{"formula": "Ag3Bi3TiS8", "sg": "R-3m", "xc": "HSE06 with spin–orbit coupling", "undoped electrical conductivity over relaxation time along the a axis at 600 K [×10¹⁸ per Ω m s]": 0.0020, "undoped electrical conductivity over relaxation time along the a axis at 900 K [×10¹⁸ per Ω m s]": 0.072, "undoped electrical conductivity over relaxation time along the c axis at 600 K [×10¹⁸ per Ω m s]": 0.00090, "undoped electrical conductivity over relaxation time along the c axis at 900 K [×10¹⁸ per Ω m s]": 0.036}